DFT results

formula  space group  case  theory  remark  result
Pb2Os5Na3  P2/m  -  r²SCAN  -  atomic volume 22 Å³ per atom
amorphous silicon zirconium magnesium phosphorus oxide (Si0.55Zr0.18Mg0.16P0.11O1.895)  -  -  r2SCAN+rVV10  a learned potential made the glass  mass density 2.953 g/cc; Young's modulus (Y) 80.100 GPa; avg. CN of cations 4.457; average nearest-neighbor bond length 1.794 Å; formation energy -2.998 eV atom⁻¹
ReCrV2  Fm-3m  (311) surface  r²SCAN  -  γ_surf 3.3 J m⁻²
Dy-211 (CuDy2BaO5)  -  -  r2SCAN+U  -  net moment of the non-4f electrons 0.00 μB per formula unit